| Formula | Symmetry | Functional | Result |
|---|---|---|---|
| monoclinic SnBaS₂ | P2₁/c | PET-OMAD-S (machine-learned potential) | volume of the conventional unit cell (Z = 4) 452.2 Å³ |
| AsF5 | P63/mmc | PET-MAD-S 1.6+D3(BJ) (machine-learned potential) | volume of the conventional unit cell 166.4 Å³; number of atoms in the cell 12 |